Computed values

1. F4RbY (P4/mmm): GGA-PBEsol unit cell volume 95.47 Å³, number of atoms in the cell 6, volume per atom 15.91 Å³